At the rev-vdW-DF2 level, VNO2F6 (Cmmm) (at 1 GPa) shows an atomic volume of 12 A^3/atom.
According to r2SCAN+rVV10, La2AsS (R-3m, rhombohedral) has a spectral width of the hyperbolic regime of 0.00 eV and an average interband ε₂ between 800 and 2500 nm of 0.94.
According to r²SCAN, Ba3Mg7Zn2 (R-3m, rhombohedral) (remark: metallic, and in good metals electrons carry most of the heat) has a B/G ratio of 3.02, a speed of sound (longitudinal) of 3.41 km/s, a transverse acoustic velocity of 1.64 km/s, an average elastic wave velocity vm of 1.84 km/s, a Debye temperature of 177 K and a minimum phonon thermal conductivity of 0.39 W/mK.
At the r²SCAN level, LaYNb4Ru6 (I4/mmm, tetragonal) shows an E_form of -0.3 eV atom⁻¹.